Computed values

## Ti2TaGe (P4/mmm)
r2SCAN results
average imaginary part of the interband relative permittivity (800–2500 nm): 35

## FeH3 (Pm-3m, cubic)
r2SCAN results
plasma frequency ωp: 5.28 eV
vF,rms: 4.10 ×10⁵ m/s
product of resistivity and mean free path: 7.41 ×10⁻¹⁶ Ω m²

## CaAl2O4 (P21/m), temperature: 300
Boltzmann equation in PET-MAD, on a structure that the potential relaxed and DFT didn't results
relative coherence contribution to the lattice thermal conductivity at 300 K (BTE, machine-learned potential): 4.09 %
relative contribution of four-phonon processes to the scattering of heat-carrying modes at 300 K, from the Boltzmann transport equation with a machine-learned potential: 3.0 %
MLIP-BTE mean free path Λ50 at 50% thermal conductivity accumulation at 300 K: 27.0 nm
lattice thermal conductivity along the a axis at 300 K from the Boltzmann transport equation with a machine learning interatomic potential: 18.91 W/(m·K)
bb component of the lattice thermal conductivity tensor at 300 K (BTE with MLIP force constants): 13.72 W/(m·K)
c-axis lattice thermal conductivity at 300 K from the Boltzmann transport equation with a machine-learned potential: 9.32 W/(m·K)

## SrRh2Ga5 (Immm, orthorhombic)
r2SCAN results
atomic volume: 18 A^3/atom

## NiCu (P4/nmm, tetragonal)
r2SCAN results
distance between nearest nickel atoms: 2.42 Å
distance between nearest copper atoms: 2.49 Å

## HfAgAu (P4/mmm, tetragonal)
r2SCAN results
DOS at the Fermi level (SOC included): 0.36 per eV per atom

## Hf2PdH2 (I4/mmm, tetragonal)
r2SCAN results
CIE L*: 69
CIE a*: 4
CIELAB b*: 11
C* value in CIELAB color space: 12

## bixbyite In2O3 (Ia-3), N on O's site, in the growth that favours it most
r²SCAN with HSE06 band edges results
energy of formation for net charge +3 with the electron chemical potential at the VBM: -0.89 eV
energy of formation for net charge +2 with the electron chemical potential at the VBM: 0.22 eV
energy of formation for net charge 0 with the electron chemical potential at the VBM: 2.88 eV
energy of formation for net charge -1 with the electron chemical potential at the VBM: 4.89 eV

## La5PTe4 (I4/mmm, tetragonal)
r²SCAN+rVV10 results
shortest La–P bond length: 2.89 Å
shortest La–Te bond length: 3.20 Å

## SrAg2GeSe4 (I222, orthorhombic), hole-type charge carriers
r²SCAN with spin–orbit coupling results
remark: The undoped crystal's own electrons and holes change the coefficient by 10 μV/K or more up to 10¹⁹ per cm³ at 600 K and up to 10¹⁹ at 900 K, and the second set's often at heavier doping and lower temperature too. Those values hang on the gap, and on giving electrons and holes the same relaxation time. r2SCAN usually makes a gap too narrow. HSE06 gives these bands a gap of 0.73 eV
thermopower at 300 K for a doping level of 1e+18 cm⁻³: 367 μV/K
thermopower at 300 K for a doping level of 1e+19 cm⁻³: 183 μV/K
thermopower at 300 K for a doping level of 1e+20 cm⁻³: 56 μV/K

## SrLaGe4 (I-4m2, tetragonal)
r2SCAN results
N_4d(EF) of Sr in states/(eV·Sr atom): 0.17
N_5d(EF) of La in states/(eV·La atom): 0.50
N_4f(EF) of La in states/(eV·La atom): 0.13
N_4s(EF) of Ge in states/(eV·Ge atom): 0.069
N_4p(EF) of Ge in states/(eV·Ge atom): 0.21

## GaAl3N4 (C2/m, monoclinic), -1.5% (001) biaxial strain, out-of-plane dimension fixed
PET-MAD-S 1.6 (machine-learned potential) results
elastic strain energy: 7.816 meV per atom
mean biaxial stress (tension positive): -10.14 GPa

## ScMg14Ag (P4/mmm, tetragonal)
r2SCAN results
unscreened Drude plasma frequency ħω_p: 4.19 eV
minimum principal-axis bare plasma energy ħω_p,min: 4.10 eV
lowest-energy plasmon: 11.00 eV
−Re(ε)/Im(ε) at a wavelength of 633 nm: 1.6
solar absorptance αs (opaque): 17 %
fraction of daylight transmitted by a 10-nm-thick film: 21 %

## RhCuZn2 (P4/mmm, tetragonal)
r2SCAN results
average Rh Bader charge: -0.59 e
average Cu Bader charge: -0.04 e
average Zn Bader charge: 0.31 e

## Sr5N2S2 (C2/m)
r²SCAN+rVV10 results
electron band mass: 0.34 m_0

## Ti6Ir7Al16 (Fm-3m, cubic)
r2SCAN results
average Ti Bader charge: 1.12 e
average Ir Bader charge: -4.89 e
average Al Bader charge: 1.72 e

## Sr2Pt3Sn (R-3m, rhombohedral)
r2SCAN results
Im ε_inter at ħω = 3 eV: 6.5
Im ε_inter at ħω = 5 eV: 5.3

## Hf2Ru3Ni (R-3m)
PET-OMat-S (machine-learned potential) results
lowest q = 0 optical phonon frequency ν_opt (minus sign if imaginary): 26.03 cm⁻¹

## InF (P4/nmm, tetragonal)
r²SCAN+rVV10 results
N_5s(EF) of In in states/(eV·In atom): 0.058
N_5p(EF) of In in states/(eV·In atom): 0.070
N_2p(EF) of F in states/(eV·F atom): 0.014

## a-Sb–Te (28 at.% Sb and 72 at.% Te)
r²SCAN+rVV10 results
remark: a learned potential made the glass
dens.: 5.87 g/cm^3

## PbGe4O9 (C2, monoclinic), +2.4% uniaxial deformation along [100]
G0W0+BSE results
binding energy of the first direct exciton: 0.834 eV
lowest optically allowed excitonic transition energy: 4.647 eV
n(589 nm) with excitonic effects: 2.051
experiment: unstrained PbGe4O9 (otjisumeite): refractive index = 1.92 (single crystal, at 589 nm, least principal value)

## CoRh2Pt8 (C2/m)
r2SCAN results
N_3d(EF) of Co in states/(eV·Co atom): 0.85
N_4d(EF) of Rh in states/(eV·Rh atom): 1.62
N_5d(EF) of Pt in states/(eV·Pt atom): 1.01

## Ti3PO (Cmcm, orthorhombic)
r2SCAN results
N_3d(EF) of Ti in states/(eV·Ti atom): 0.79
N_3p(EF) of P in states/(eV·P atom): 0.056
N_2p(EF) of O in states/(eV·O atom): 0.077

## Ba2CdBi2 (Cmc21)
r²SCAN+rVV10 results
bulk modulus K: 30 GPa